With r2SCAN, we obtain for V2NpNa3Se6 in No. 12 a unit cell volume of 546.7 Å³, a number of formula units Z of 2 and a volume per atom of 22.78 Å³.
With HSE06, we obtain for FePbO3 in No. 221 a unit cell volume of 57.93 Å³ and a number of atoms in the cell of 5.
Calculations on La8Ti7SnRuSb7O48 in P312 with r2SCAN yield a unit cell volume of 985.0 Å³ and a number of formula units Z of 1.
With r2SCAN, we obtain for W5Si3 in I4/mcm a unit cell volume of 463.4 Å³ and a number of atoms in the cell of 32.
With r2SCAN, we obtain for VNa2KO4 in No. 40 a unit cell volume of 487.4 Å³, a number of formula units Z of 4 and a volume per atom of 15.23 Å³.
Calculations on Na4In2F in Cmmm with r2SCAN yield a unit cell volume of 324.7 Å³ and a number of atoms in the cell of 14.
With PBEsol, we obtain for NiCoMn2 in No. 123 a unit cell volume of 46.05 Å³ and a number of formula units Z of 1.
With MACE-MPA-0 (machine-learned potential), we obtain for PtVHf2 in No. 123 a unit cell volume (4 atoms) of 72.31 Å³.
With PET-OMat-S (machine-learned potential), we obtain for Ni4CoFe3B4 in No. 38 a unit cell volume (24 atoms) of 210.6 Å³.
With PBEsol, we obtain for MoSiC2 in No. 186 a unit cell volume of 91.97 Å³ and a number of formula units Z of 2.
With PBEsol, we obtain for BeMgSi2As4 in No. 82 a unit cell volume of 337.8 Å³, a number of atoms in the cell of 16 and a volume per atom of 21.11 Å³.
Calculations on Cu5Pt in No. 10 with SevenNet-l3i5 (machine-learned potential) yield a unit cell volume (Z = 1) of 74.86 Å³.
With MACE-MPA-0 (machine-learned potential), we obtain for Ga2AgTa in No. 123 a unit cell volume of 65.97 Å³ and a number of formula units Z of 1.
Calculations on YThO3I in P-3m1 with r2SCAN yield a unit cell volume (Z = 2) of 234.8 Å³ and a volume per atom of 19.57 Å³.
With PET-MAD-S 1.6 (machine-learned potential), we obtain for Al3Ag in Pm-3m a unit cell volume (Z = 1) of 64.37 Å³ and a volume per atom of 16.09 Å³.
Calculations on AlKSi in No. 187 with r2SCAN+D4 yield a unit cell volume (3 atoms) of 84.17 Å³.
Calculations on Al6La in No. 221 with PBEsol yield a unit cell volume (7 atoms) of 218.6 Å³.
With r2SCAN, we obtain for Ca2MgZn9 in R-3m a unit cell volume (hexagonal axes, 36 atoms) of 637.9 Å³.
Calculations on InSc2N3 in No. 164 with PBE yield a unit cell volume of 72.36 Å³ and a number of atoms in the cell of 6.
Calculations on Al23GdGeSi5O48 in No. 6 with r2SCAN yield a unit cell volume (78 atoms) of 753.5 Å³.
Calculations on Pb2AlNbO6 in Fm-3m with optB88-vdW yield a unit cell volume (40 atoms) of 496.3 Å³ and a volume per atom of 12.41 Å³.
Calculations on TiIrGe in Pnma with SevenNet-l3i5 (machine-learned potential) yield a unit cell volume (12 atoms) of 186.8 Å³.
Calculations on La3PrSi4O5N6 in P213 with r2SCAN yield a unit cell volume (Z = 4) of 1090 Å³ and a volume per atom of 14.34 Å³.
With PET-MAD-S 1.6+D3(BJ) (machine-learned potential), we obtain for α′-gallium sesquisulfide in No. 9 a unit cell volume of 425.4 Å³ and a number of formula units Z of 4.